Task: estimate the Boltzmann equation in r2SCAN, with Cl's mass set to 111.2 result for Ca2NCl in No. 166 (temperature: 300, grain: 20, mass of: Cl, mass: 111.2).
Answer: relative coherence contribution to the lattice thermal conductivity at 300 K (BTE, r2SCAN, one element's mass changed) 2.61 %, r2SCAN BTE 4ph share of heat-carrying phonon scattering at T = 300 K with mass substitution on one element 9.1 %, mean free path above which phonons carry half of the heat at 300 K (Boltzmann transport equation, r²SCAN, altered mass for one element) 12.2 nm, BTE-calculated LTC along the a axis at 300 K using r2SCAN with one element assigned a different mass 6.08 W m-1 K-1, phonon thermal conductivity along the b axis at T = 300 K from r²SCAN Boltzmann transport calculations with the mass of one atomic species modified 6.08 W m-1 K-1 and lattice thermal conductivity along the c axis at 300 K (BTE, r2SCAN, one element's mass modified) 3.65 W m-1 K-1

Q: What does Boltzmann equation in r2SCAN, with Ga's mass set to 27 give for spinel Ga2ZnO4 (temperature: 300, grain: 20, mass of: Ga, mass: 27.0)?
A: The relative coherence contribution to the lattice thermal conductivity at 300 K (BTE, r2SCAN, one element's mass changed) is 4.00 %, the r2SCAN BTE 4ph share of heat-carrying phonon scattering at T = 300 K with mass substitution on one element is 3.0 %, the mean free path above which phonons carry half of the heat at 300 K (Boltzmann transport equation, r²SCAN, altered mass for one element) is 102.8 nm, the BTE-calculated LTC along the a axis at 300 K using r2SCAN with one element assigned a different mass is 23.99 W m-1 K-1, the phonon thermal conductivity along the b axis at T = 300 K from r²SCAN Boltzmann transport calculations with the mass of one atomic species modified is 23.99 W m-1 K-1 and the lattice thermal conductivity along the c axis at 300 K (BTE, r2SCAN, one element's mass modified) is 23.99 W m-1 K-1.